Simulation summary

Na2HgSnS4 in I-4 was studied in HSEsol, where its cell volume (16 atoms) equals 421.3 Å³.

Zn₃CdTeSe₃ in R3m, no. 160 was studied in Stillinger-Weber (force field), where its conventional cell volume (hexagonal axes) equals 609.9 Å³, its number of formula units Z equals 3 and its volume per atom equals 25.41 Å³.

Ba₂Ir₂N₃F₃ in Fmm2, no. 42 was studied in SevenNet-l3i5 (machine-learned potential) (remark: doubtful: it relaxed to a cell whose proportions differ from the given one's by over 8%), where its cell volume (Z = 4) equals 876.9 Å³.

Co₂NiAl in I4/mmm, no. 139 was studied in SevenNet-0 (machine-learned potential), where its conventional cell volume (8 atoms) equals 90.87 Å³.

Within r2SCAN, V₄Cr₅ in I4/mmm, no. 139 is found to have a conventional cell volume of 229.3 Å³ and a number of formula units Z of 2.

ZrTiGe2N5 in R3m was studied in r2SCAN, where its unit cell volume (hexagonal axes) equals 313.7 Å³ and its number of atoms in the cell equals 27.

CaAuP in Amm2, no. 38 was studied in PET-OMAD-S (machine-learned potential), where its cell volume V (6 atoms) equals 122.6 Å³ and its volume per atom equals 20.44 Å³.

Within r2SCAN+rVV10, Ta3Nb in Fm-3m is found to have a unit cell volume of 286.2 Å³ and a number of atoms in the cell of 16.

Within PBEsol, half-Heusler ScNiSb in F4̄3m, no. 216 is found to have a unit-cell volume (12 atoms) of 219.9 Å³ and a volume per atom of 18.32 Å³.

Within HSE06, Nb₃Ru₅Co₄ in Pmmm, no. 47 is found to have a cell volume V (12 atoms) of 157.1 Å³.

Within PET-MAD-S 1.6 (machine-learned potential), WO3 in P4/nmm is found to have a cell volume of 111.1 Å³, a number of formula units Z of 2 and a volume per atom of 13.89 Å³.

Hf₂ZrTiO₈ in Pmm2, no. 25 was studied in PBEsol, where its unit cell volume equals 127.2 Å³, its number of formula units Z equals 1 and its volume per atom equals 10.60 Å³.

Within r2SCAN+rVV10, CsTlSiSeS2 in C2/m is found to have a unit cell volume of 732.2 Å³ and a number of atoms in the cell of 24.

Within LDA, K₂GaAlO₄ in P2/m, no. 10 is found to have a volume of the unit cell of 89.84 Å³, a number of formula units Z of 1 and a volume per atom of 11.23 Å³.

BiScAl₂O₆ in R3, no. 146 was studied in PET-OMat-S (machine-learned potential), where its cell volume V (hexagonal axes) equals 321.1 Å³ and its number of atoms in the cell equals 30.

Within r2SCAN, LaScCu₂Ga₂ in P3̄m1, no. 164 is found to have a unit cell volume of 115.6 Å³ and a number of atoms in the cell of 6.